Q: What does r2SCAN give for AlFe3Zr2 [R-3m, No. 166]?
A: The net magnetic moment is 0.00 μB per formula unit.

Q: What does r2SCAN give for ZnY2Si [P2_1/m, No. 11]?
A: The net magnetic moment is 0.61 μB per formula unit.

Q: What does r2SCAN give for Be2Pd [P6_3/mmc, No. 194]?
A: The net magnetic moment is 0.00 μB per formula unit.

Q: What does LDA give for CoI2 (cobalt(II) iodide) [P-3m1, No. 164] (remark: other calculations of this phase find no net moment)?
A: The net magnetic moment is 1.28 μB per formula unit.

Q: What does SCAN+rVV10 give for AgCo2La [P4/mmm, No. 123] (remark: doubtful: it relaxed to a cell whose proportions differ from the given one's by over 8%; another spin order may be lower)?
A: The net magnetic moment is 2.80 μB per formula unit.

Q: What does r2SCAN give for RhRbF3 [Pm-3m, No. 221]?
A: The net magnetic moment is 1.0 μB per formula unit.

Task: estimate the HSE06 result for Ta3Ti2CN4 [P3m1] (remark: another spin order may be lower).
Answer: net magnetic moment 1.40 μB per formula unit

Q: What does r2SCAN give for Sr2RhC2 [P-3m1]?
A: The net magnetic moment is 0.1 μB per formula unit.

Task: estimate the r2SCAN+rVV10 result for HfHgN2 [R-3m, No. 166].
Answer: net magnetic moment 0.00 μB per formula unit

Q: What does r2SCAN+U give for NiSb2Si2O10 [P-1, No. 2] (remark: the magnetic order is undecided)?
A: The net magnetic moment is 0.00 μB per formula unit.

Q: What does r2SCAN give for Fe6CaGe6 [P6/mmm, No. 191]?
A: The net magnetic moment is 0.00 μB per formula unit.

Q: What does r2SCAN give for Pt5Tm [F-43m, No. 216] (remark: 4f moments left out)?
A: The net magnetic moment is 0.00 μB per formula unit.

Task: estimate the r2SCAN result for zircon-type europium orthovanadate.
Answer: net magnetic moment 6.0 μB per formula unit

Task: estimate the r2SCAN result for Cu3Co [Pmmm, No. 47] (remark: another spin order may be lower).
Answer: net magnetic moment 1.82 μB per formula unit

Q: What does PBE give for CuSc2C [P6_3/mmc, No. 194]?
A: The net magnetic moment is 0.00 μB per formula unit.

Q: What does PBE+U give for Fe2Rb2P2O9 [P-1, No. 2]?
A: The net magnetic moment is 0.00 μB per formula unit.